Calculated properties

Task: estimate the DFT-LDA result for MnFe2 (Fmmm, no. 69).
Answer: magnetic moment 1.62 Bohr magnetons per atom

Q: What does DFT (r2SCAN) give for K6Na3Al3H4F14 (Immm, no. 71)?
A: The magnetic moment is 0.00 Bohr magnetons per atom.

Task: estimate the r2SCAN+rVV10 result for Cd4SiAs4 (I41/amd).
Answer: magnetic moment 0.00 Bohr magnetons per atom

Task: estimate the r2SCAN+U result for In2UBr2Cl4 (C2/m, no. 12).
Answer: magnetic moment 0.22 Bohr magnetons per atom

Q: What does hybrid DFT (HSE06) give for FeCo4Pt6Zn (Pmm2) (remark: doubtful: the cell isn't fully relaxed)?
A: The magnetic moment is 1.22 Bohr magnetons per atom.

Task: estimate the DFT (PBEsol) result for Pd2Al (Fm-3m, no. 225).
Answer: magnetic moment 0.00 Bohr magnetons per atom

Task: estimate the DFT (r2SCAN) result for SrIn2As2 (P63/mmc).
Answer: magnetic moment 0.00 Bohr magnetons per atom

Task: estimate the hybrid DFT (HSE06) result for L21 MnPd2In (at 5 gigapascals).
Answer: magnetic moment 1.16 Bohr magnetons per atom

Task: estimate the r2SCAN+D4 result for Nb3SI7 (C2/m, no. 12).
Answer: magnetic moment 0.00 Bohr magnetons per atom

Q: What does DFT (r2SCAN) give for Co2Al5 (P6_3/mmc, no. 194)?
A: The magnetic moment is 0.00 Bohr magnetons per atom.

Q: What does DFT (r2SCAN) give for Mn2NiSb6 (P-31m, no. 162)?
A: The magnetic moment is 0.00 Bohr magnetons per atom.

Q: What does r2SCAN+U give for Ni3Cr2O6 (C2/m, no. 12)?
A: The magnetic moment is 0.00 Bohr magnetons per atom.